DFT results

r2SCAN+rVV10 run on Rb₂Er₂PaTe₆ (rubidium erbium protactinium telluride) in C2/m, No. 12 finished: effective electron mass in the a direction = 1.8 m_e, me* along b = 2.2 m_e, electron effective mass perpendicular to the ab plane = 7.5 m_e